Simulation summary

cubic Zr₆Ta₂Ir₅Ag₃Sn₆Ge₂ (space group I4̄3m, No. 217) by r²SCAN, on the structure from HSEsol => ε∞ (r2SCAN) 17.84